Simulation summary

Compound & Symmetry & Method & Remark & B/G & Longitudinal sound velocity [km/s] & v$_{t}$ [km/s] & Average acoustic velocity [km/s] & Debye temperature θ$_{D}$ [K] & Minimum lattice thermal conductivity [W/(m·K)] \\
\hline
Cu$_{3}$Se$_{4}$ & C2/m & r²SCAN & metallic, and in good metals electrons carry most of the heat & 4.36 & 3.96 & 1.66 & 1.88 & 211 & 0.58 \\
CaY12Co6 & Im-3 & r²SCAN & metallic, and in good metals electrons carry most of the heat & 1.95 & 3.71 & 2.05 & 2.28 & 230 & 0.50 \\
AgCu$_{2}$GeSe$_{4}$ & I$\bar{4}$2m & r²SCAN & metallic, and in good metals electrons carry most of the heat & 3.57 & 3.96 & 1.79 & 2.01 & 213 & 0.53 \\
LaNiRhAs$_{2}$ & P4/nmm & r²SCAN & metallic, and in good metals electrons carry most of the heat & 2.11 & 5.07 & 2.73 & 3.05 & 349 & 0.86 \\